With DFT-PBEsol, we obtain for tetragonal ScHfPtZn [P4mm] a cell volume V (4 atoms) of 70.17 Å³ and a volume per atom of 17.54 Å³.